compound; symmetry; system; functional; result
Mg1 O1; -; +1.6% uniaxial strain along [001], other dimensions held; PBE+D3; harmonic mean of the directional hole effective masses 0.865 mₑ
CaMgAu; Pnma; -; r2SCAN; "minimum plasma energy over polarizations 4.17 eV; flat-surface absorptance averaged over the solar spectrum 29 %; plasmonic FOM (−Re ε/Im ε) at 350 nm 1.41; reflectance at 350 nm 62 %; daylight transmittance at a film thickness of 10 nm 29 %; absolute reflectance anisotropy between polarizations at 350 nm 12 points"
Ba3 Cd1 La8 Se16; P-4, No. 81; -; r2SCAN; optical permittivity ε_opt 7.78
La1 Te3; Cmcm, No. 63; -; r2SCAN+rVV10; "energy released on O2 uptake 6.67 eV per molecule; first-step O2 uptake by mass 3.1 %"